Calculated properties

[r²SCAN] cubic CoCa₂LiH₆ [Fm3̄m, #225]: energy above hull = 0.0 meV/atom, cohesive energy = 3.01 eV/atom, density = 2.76 g/cm³